1. KAgBe2F6 (C2/c): HSE06 hybrid DFT computed band-gap energy 5.12 eV
2. ordered CdS0.25Se0.5Te0.25 (P-4m2), pressurized to 4 GPa: DFT (PBEsol) lowest optical phonon frequency at Γ (imaginary shown as negative) 19.24 cm^-1